Computed values

MACE-MPA-0 (machine-learned potential) run on Sc4Au6CuAg (I4mm) finished: volume per atom = 18.5 A^3/atom